Computed values

Within HSE06 hybrid DFT, a Ta–O defect pair (Ta_Zr–O_i) in monoclinic ZrO2 is found to have a pairing energy (> 0 is attractive) for Fermi level at the host's own trapped hole's level of -1.00 eV, a pairing energy (> 0 is attractive) for Fermi energy at mid-gap of 0.43 eV and a pairing energy (> 0 is attractive) for neutral pair from neutral constituents of 1.88 eV.

A C–Si defect pair (C_Al–Si_Al) in alpha-Al2O3 [R-3c, no. 167] was studied in PBE0 (remark: C_Al–Si_Al(-2) has rearranged away from the named sites; the host may rearrange around C_Al–Si_Al(-2); the host may rearrange around C_Al(-3)), where its pairing energy (> 0 is attractive) for C_Al′′′ + Si_Al^• → (C_Al–Si_Al)′′ equals 1.91 eV.